First-principles data

GeBiSb$_{3}$Te$_{7}$ in P3m1 by LDA => volume of the unit cell (Z = 1) 367.9 Å³, volume per atom 30.66 Å³
BaIn$_{2}$Al in Cmcm by r2SCAN => cell volume 474.2 Å³, number of atoms in the cell 16
Mg3CrN4 in I-42m by r2SCAN => unit cell volume 191.8 Å³, number of atoms in the cell 16
Ba4Hf3ZrO12 in P4/mmm by AM05 => conventional cell volume 287.9 Å³, number of formula units Z 1